Compound  Space group  Functional  Result
MoOF  Pmn2$_1$  r2SCAN+U  volume of the unit cell (6 atoms) 77.94 Å³
Mg13Ni4VO18  P4/nmm  r2SCAN+U  unit-cell volume 670.3 Å³; number of formula units Z 2
Ba$_2$ZnBi$_2$  Ibam  SevenNet-l3i5 (machine-learned potential)  cell volume 778.7 Å³; number of formula units Z 4
YSc$_2$InN$_4$  Pmmm  HSE06  cell volume (Z = 1) 99.67 Å³; volume per atom 12.46 Å³
Mg$_2$HgZnS$_4$  I$\bar{4}$2m  PBEsol  conventional cell volume (16 atoms) 356.5 Å³; volume per atom 22.28 Å³
RuNiAl$_3$  I4mm  SevenNet-l3i5 (machine-learned potential)  unit-cell volume 133.7 Å³; number of formula units Z 2
tin(IV) oxide (SnO$_2$)  P2$_1$  PBEsol  conventional cell volume 260.8 Å³; number of formula units Z 4
Zn2Cd2S2SeTe  Pm  r2SCAN  unit cell volume 203.1 Å³; number of atoms in the cell 8; volume per atom 25.38 Å³
Sc2Pt3Al  R-3m  HSE12s+SOC  cell volume (hexagonal axes, 18 atoms) 301.4 Å³; volume per atom 16.74 Å³
Ba$_2$SrCaSe$_3$S  Pm  SevenNet-l3i5 (machine-learned potential)  unit cell volume 257.1 Å³; number of formula units Z 1
NiCuAl  P$\bar{3}$m1  r2SCAN  unit-cell volume (Z = 2) 70.38 Å³
Li$_3$SCl  R3m  r2SCAN  unit cell volume (hexagonal axes) 788.0 Å³; number of atoms in the cell 45
CaNbSbO6  Cm  PBEsol  conventional cell volume 248.2 Å³; number of atoms in the cell 18; volume per atom 13.79 Å³
NaCl-type thorium monosulphide  -  MS2  conventional cell volume (8 atoms) 182.7 Å³
CaPb4Se5  I4/m  PBEsol  volume of the conventional unit cell (Z = 2) 558.9 Å³
Ca$_4$Ir$_4$Ru$_3$Au  P2/m  PBEsol  unit cell volume 212.2 Å³; number of atoms in the cell 12
BiThTe  P4/nmm  r2SCAN+rVV10  volume of the unit cell 187.0 Å³; number of atoms in the cell 6; volume per atom 31.16 Å³
Hg$_2$BeTe$_3$  Cmc2$_1$  r2SCAN+rVV10  cell volume V 715.9 Å³; number of atoms in the cell 24
TeS  P1  PET-OMAD-S (machine-learned potential)  volume of the unit cell (6 atoms) 155.6 Å³
LaVOS$_2$  Pnma  r2SCAN  volume of the unit cell 353.4 Å³; number of formula units Z 4
PdNiCuSn  Pmmm  r2SCAN-L  volume of the conventional unit cell 57.94 Å³; number of formula units Z 1
NH4HPI3  P-1  r2SCAN+D4  unit cell volume (Z = 2) 437.6 Å³
WTaS$_2$Se$_2$  P$\bar{6}$m2  HSE06+D3(BJ)  unit cell volume 111.5 Å³; number of formula units Z 1
Li7N2H  R-3m  r2SCAN+rVV10  cell volume V (hexagonal axes) 316.5 Å³; number of atoms in the cell 30
tetrapalladium sulfide (Pd$_4$S)  P$\bar{4}$2$_1$c  r2SCAN+rVV10  unit cell volume (10 atoms) 146.8 Å³
BiSbSe$_3$  R3m  PBE+D3(BJ)  cell volume (hexagonal axes, 15 atoms) 408.4 Å³
Ga5Al3N5As3  Pm  PBEsol  unit-cell volume 241.6 Å³; number of formula units Z 1; volume per atom 15.10 Å³
Sc$_2$Ti$_2$O$_7$  Fd$\bar{3}$m  r2SCAN  unit-cell volume (Z = 8) 940.7 Å³
Ca$_2$La$_4$CoNi$_3$  Cm  r2SCAN+SOC  unit cell volume (20 atoms) 530.8 Å³; volume per atom 26.54 Å³
Hf2RhPt3  P4mm  PBEsol  unit cell volume (6 atoms) 99.75 Å³
LaNi  P2$_1$/m  HSE06  cell volume V (4 atoms) 91.71 Å³
Ca$_4$TeS$_3$  Pm$\bar{3}$m  PBE  volume of the unit cell (8 atoms) 206.5 Å³